Calculated properties

We ran r²SCAN on Pb2HfO4 [P21/c] and found that its volume of the conventional unit cell is 255.4 Å³ and its number of formula units Z is 2.
When In2PbGeI4Br2 [Cm, monoclinic] is calculated with DFT-LDA, the unit cell volume is 695.9 Å³, the number of formula units Z is 2 and the volume per atom is 34.80 Å³.
We ran PET-OMAD-S (machine-learned potential) on Ge6SSe3Te2 [Pm, monoclinic] and found that its cell volume is 275.3 Å³ and its number of atoms in the cell is 12.
When Zn3PBi [Pmm2, orthorhombic] is calculated with WC, the conventional cell volume is 108.7 Å³, the number of atoms in the cell is 5 and the volume per atom is 21.73 Å³.
When Mn2Fe3 [Immm, orthorhombic] is calculated with MEAM (force field), the cell volume (Z = 2) is 120.4 Å³.
When TaNbS4 [P-6m2, hexagonal] is calculated with PBE+D3(BJ), the unit cell volume is 113.0 Å³, the number of formula units Z is 1 and the volume per atom is 18.83 Å³.
We ran GGA-PBE on Ag5CuSn2 [Pmm2, orthorhombic] and found that its unit cell volume (Z = 1) is 148.9 Å³.
When AgBiO2 [R-3m, rhombohedral] is calculated with r²SCAN, the volume of the unit cell (hexagonal axes) is 220.4 Å³ and the number of atoms in the cell is 12.
We ran r²SCAN+D4 on AsO2Cl3 [Cc, monoclinic] and found that its unit-cell volume (Z = 4) is 583.9 Å³ and its volume per atom is 24.33 Å³.
When KTlH2Br4 [I422, tetragonal] is calculated with vdW-DF2, the unit cell volume (16 atoms) is 487.1 Å³.
When HfZrSi [Ima2] is calculated with HSE, the volume of the unit cell (Z = 4) is 227.7 Å³.
We ran r²SCAN+rVV10 on Pt2TeS6 [P-31m, trigonal] and found that its unit cell volume (9 atoms) is 190.2 Å³.
When Ba2NiGe3 [P-62m, hexagonal] is calculated with r²SCAN, the cell volume (6 atoms) is 156.7 Å³.
We ran HISS on orthorhombic B19 TiNi and found that its unit cell volume is 52.87 Å³, its number of formula units Z is 2 and its volume per atom is 13.22 Å³.
We ran PET-MAD-S 1.6 (machine-learned potential) on Ge3Sn5 [Cm] and found that its unit cell volume is 515.5 Å³ and its number of atoms in the cell is 16.
We ran PBE+D3(BJ) on BiSbTe3 [P2/m, monoclinic] and found that its unit cell volume is 327.7 Å³ and its number of atoms in the cell is 10.
We ran PET-OMat-S (machine-learned potential) on BaAuGe2 [R-3m, rhombohedral] and found that its volume of the conventional unit cell (hexagonal axes) is 306.8 Å³, its number of formula units Z is 3 and its volume per atom is 25.56 Å³.
When La6Sn3O2 [I4/mmm, tetragonal] is calculated with HSE, the cell volume V (22 atoms) is 639.6 Å³ and the volume per atom is 29.07 Å³.
We ran GGA-PBE on B2 YZn [Pm-3m, cubic] and found that its unit cell volume (Z = 1) is 45.57 Å³.
When full-Heusler Fe2TaAl [Fm-3m] is calculated with r²SCAN, the cell volume is 201.8 Å³, the number of atoms in the cell is 16 and the volume per atom is 12.61 Å³.
We ran r²SCAN on Si3O4BrCl3 [C2] and found that its cell volume (44 atoms) is 1290 Å³.
When CaC2-type SrC2 is calculated with GGA-PBEsol, the unit-cell volume (6 atoms) is 111.1 Å³.
We ran r²SCAN+rVV10 on SrBiGe(OH)Se3 [C2/m] and found that its unit cell volume is 2202 Å³ and its number of atoms in the cell is 96.
When Ba10N5IBr4 [R-3m, rhombohedral] is calculated with r²SCAN+rVV10, the unit-cell volume (hexagonal axes) is 1757 Å³ and the number of formula units Z is 3.